| Crystal | Space group | Case | Theory | Remark | Result |
|---|---|---|---|---|---|
| HfC deposited on ZnSe (001) | - | - | r²SCAN | - | interfacial energy -0.24 J/m² |
| cubic CaS (100)/hexagonal LaBr3 (10-11) heterojunction | - | - | r2SCAN+rVV10 with HSE06 band edges | - | hole barrier from CaS into LaBr3 1.31 eV; electron barrier from LaBr3 into CaS 0.303 eV |
| B-Ta2O5 | - | O monovacancy (V(O)), 8f site at (0.11, 0.45, 0.97) | r2SCAN with HSE06 band edges | further charges may be stable | double donor level (+2/+1) above E_v 3.84 eV; double donor level (+2/+1) below E_c 0.86 eV |
| CrSbSe4 | C2/m | - | r2SCAN+rVV10 | - | bandgap calculated with spin–orbit coupling (SOC) 0.00 eV |
| Nb5Ir4Ga | P4/mmm | - | r²SCAN | - | unscreened plasma frequency 5.89 eV; Fermi-surface rms average of v_F 5.29 ×10⁵ m/s; ρλ 7.99 ×10⁻¹⁶ Ω m²; lowest free-carrier plasma energy 4.91 eV; maximum plasma frequency 6.33 eV; ρλ along the most favorable axis 6.63 ×10⁻¹⁶ Ω m² |
| Ba5Rh2Zn5 | C2/m | - | r²SCAN | - | ρλ along the worst axis 47.2 ×10⁻¹⁶ Ω m² |
| Ca27PdC27Se8 | P-6m2 | - | B3LYP | - | calculated band-gap energy 2.21 eV |
| Na2Sc2SeTe3 | C2 | - | LDA | - | direction-averaged hole mass m_h (harmonic mean) 0.807 m_e |
| L21 PrAu2In(100) surface | - | top layer half a plane of Au, then PrIn | r²SCAN | - | surface formation energy 1.09 J/m² |
| cubic BAs (110)/cubic BeS (110) heterojunction | - | - | HSE | - | hole barrier from BAs into BeS 2.48 eV |
| La3Co2Ge4 | C2/m | - | r²SCAN | - | log-log slope of magnetic moment versus volume 2.49; B 73.6 GPa |
| Cr5NiTe8 | P2/m | - | GGA-PBEsol | - | volume per atom 22.0 Å^3/atom |